When Ge5 Si1 Sn4 in Imm2, No. 44 is calculated with GFN1-xTB (tight binding), the volume of the conventional unit cell is 541.6 Å³ and the number of formula units Z is 2.
When Mg3ZnS4 in P-6m2 is calculated with PBE+D4, the volume of the conventional unit cell is 163.4 Å³ and the number of atoms in the cell is 8.
We ran DFT (r2SCAN) on Hf2SnTiO8 in Cmm2 and found that its volume of the conventional unit cell is 285.7 Å³ and its number of formula units Z is 2.
We ran DFT (LDA) on Pb1 S1 Se1 Sn1 in C2, No. 5 and found that its volume of the conventional unit cell (Z = 4) is 409.0 Å³.
We ran DFT (PBEsol) on K2S3 in Cmc21 and found that its volume of the conventional unit cell is 522.0 Å³ and its number of atoms in the cell is 20.
We ran DFT (r2SCAN) on Bi2 O6 Sc1 Y1 in P3m1, No. 156 and found that its volume of the conventional unit cell is 138.6 Å³ and its number of atoms in the cell is 10.
When S1 Sb2 Te2 in P2/m, No. 10 is calculated with vdW-DF3-opt2, the volume of the conventional unit cell (10 atoms) is 301.3 Å³.
When Ga1 Se3 Y4 in Cmmm, No. 65 is calculated with DFT (r2SCAN), the volume of the conventional unit cell (Z = 2) is 393.8 Å³.
When Cl1 H1 I1 Sc1 in Cmc2_1, No. 36 is calculated with HSE06+D3, the volume of the conventional unit cell is 308.2 Å³ and the number of atoms in the cell is 16.
When CsAuF4 in Immm is calculated with r2SCAN+rVV10, the volume of the conventional unit cell is 431.5 Å³ and the number of formula units Z is 4.
When Ba2 Co3 O6 Sr1 in P6_322, No. 182 is calculated with PBE+U, the volume of the conventional unit cell (24 atoms) is 442.3 Å³.
We ran HSEsol on P2 Pt1 Si2 in P2_1/c, No. 14 and found that its volume of the conventional unit cell (Z = 2) is 162.3 Å³.
We ran r2SCAN+rVV10 on O3 Ti1 Zn1 in R-3c, No. 167 and found that its volume of the conventional unit cell (hexagonal axes) is 304.8 Å³ and its number of atoms in the cell is 30.
When Nb9 Ti4 in I4/m, No. 87 is calculated with DFT (PBEsol), the volume of the conventional unit cell is 447.7 Å³, the number of atoms in the cell is 26 and the volume per atom is 17.22 Å³.
We ran r2SCAN+U on F3 Mn1 in R-3m, No. 166 and found that its volume of the conventional unit cell (hexagonal axes, Z = 6) is 409.2 Å³.
We ran PET-OMat-S (machine-learned potential) on C1 Mn2 in P6_3/mmc, No. 194 and found that its volume of the conventional unit cell (6 atoms) is 53.38 Å³.